Computed values

Zr$_2$NS (space group #194) was studied in DFT-LDA, where its calculated bandgap energy equals 0.00 eV.